r2SCAN+rVV10 gives EuPd$_{2}$Bi$_{2}$ (P4/nmm) a conventional cell volume (Z = 2) of 246.5 Å³.
SevenNet-0 (machine-learned potential) gives Cr2VAs2I2 (C2/m) a conventional cell volume (Z = 2) of 324.3 Å³.
DFT (PBEsol) predicts that Cd5SSe3Te (I4mm) has a conventional cell volume of 458.1 Å³, a number of atoms in the cell of 20 and a volume per atom of 22.90 Å³.
DFT (r2SCAN) predicts that Ag$_{3}$SbS$_{4}$ (P3$_{1}$21) has a conventional cell volume of 557.5 Å³ and a number of atoms in the cell of 24.
MACE-MPA-0 (machine-learned potential) predicts that ordered Hf$_{0.5}$Zr$_{0.5}$B$_{2}$ (Immm) has a conventional cell volume (12 atoms) of 122.6 Å³ and a volume per atom of 10.22 Å³.
DFT (r2SCAN) predicts that NiPt$_{2}$Zn (P4/mmm) has a conventional cell volume (Z = 1) of 54.52 Å³.
DFT (r2SCAN) gives ScPtGa$_{2}$ (Cmcm) a conventional cell volume (Z = 4) of 269.8 Å³.
r2SCAN+rVV10 gives GeSi$_{3}$C$_{3}$Sn (P3m1) a conventional cell volume (Z = 2) of 224.4 Å³.
DFT (r2SCAN) predicts that HfMnSb (F$\bar{4}$3m) has a conventional cell volume of 244.9 Å³ and a number of formula units Z of 4.
MACE-MPA-0 (machine-learned potential) predicts that TiZn$_{2}$ (Fd$\bar{3}$m) has a conventional cell volume of 362.2 Å³ and a number of atoms in the cell of 24.
r2SCAN+rVV10 predicts that W2S3Se (P-3m1) has a conventional cell volume of 224.8 Å³ and a number of formula units Z of 2.
PET-OMat-S (machine-learned potential) predicts that Hf2Zr3MoN6 (Cm) has a conventional cell volume of 278.1 Å³, a number of atoms in the cell of 24 and a volume per atom of 11.59 Å³.